Compound & Space group & Case & Theory & Remark & Result \\
\hline
Ag1 Cu8 Sc3 & P3m1 & - & r²SCAN & - & formation energy -0.22 eV/atom \\
Ag1 Ir4 Te8 & F-43m & - & r²SCAN+rVV10 & metallic, and in good metals electrons carry most of the heat & Pugh's ductility index (B/G) 3.99; longitudinal wave velocity 2.93 km s⁻¹; shear sound velocity 1.27 km s⁻¹; average speed of sound 1.43 km s⁻¹; Debye temperature 143 K; minimum phonon thermal conductivity 0.34 W/mK \\
B3 AlSb (110) covered by cubic Cu3VS4 (110) & - & - & r²SCAN+rVV10 & - & interface separation energy 0.797 J m-2; minimum atom–atom distance between film and substrate 2.34 Å; dipole-induced potential shift at the interface -0.615 eV \\
Cu1 Ge1 Li1 & P4/nmm & (001) slab & r²SCAN & - & surface formation energy 0.36 J m-2 \\